Computed values

Within r²SCAN+rVV10, the point defect H_N in CrNbCN (P4/mmm, #123) (on 1 of 8 sublattice sites) is found to have a substitution energy of 1.66 eV.
Within r²SCAN+rVV10, Li2HgSiTe4 (I-42m, #121) is found to have an energy above hull of 12 meV/atom, a cohesive energy of 2.87 eV/atom, a density of 5.22 g/cm³ and a formation energy with spin-orbit coupling of -0.512 eV/atom.
Within r²SCAN+rVV10, Lu2SeO5 (Aem2) (on the lattice of Bi2SeO5) is found to have an electron effective mass of 0.96 m_e.
LaAu2Zn6 (P4/mmm, #123) was studied in r2SCAN meta-GGA, where its volume equals 17.9 Å³/atom.